Computed values

Be$_{3}$Y$_{2}$As$_{4}$ (P$\bar{6}$m2)
functional: rSCAN
volume of the conventional unit cell (9 atoms): 196.1 Å³